DFT results

CaAu₅ (F4̄3m) was studied in r²SCAN, where its RMS Fermi speed equals 0.79 ×10⁶ m/s, its N_↑(E_F) + N_↓(E_F) equals 0.25 per eV per atom, its λ_e-ph equals 0.53, its λ_tr equals 0.53, its phonon energy at which the cumulative transport electron-phonon coupling reaches half its total equals 4.1 meV and its energy below which phonons contribute half of the electrical resistivity at 77 K equals 4.1 meV.
Within PBEsol + SOC, Ba₂Bi (I4/mmm) is found to have an RMS Fermi speed of 0.29 ×10⁶ m/s, an ω_log of 5.5 meV, a coupling-weighted RMS phonon energy of 6.3 meV, a product λ⟨ω²⟩ of electron-phonon coupling strength and mean-square phonon energy of 21 meV², a λ-weighted median phonon energy of 4.9 meV and a ħω_max of 12 meV.
L12 Mg₃In (Pm3̄m) was studied in r²SCAN, where its RMS Fermi speed equals 1.17 ×10⁶ m/s, its ω_log equals 13 meV, its coupling-weighted RMS phonon energy equals 18 meV, its product λ⟨ω²⟩ of electron-phonon coupling strength and mean-square phonon energy equals 120 meV², its λ-weighted median phonon energy equals 11 meV and its ħω_max equals 33 meV.